DFT results

Compound & Symmetry & Case & Method & Remark & Photoluminescence linewidth at room temperature for recombination of a valence-band hole with the defect in charge state +1 [eV] \\
\hline
monoclinic Ca5ZnO6 & C2/m & Zn_i & r2SCAN with HSE06 band edges & further charges may be stable & 0.71 \\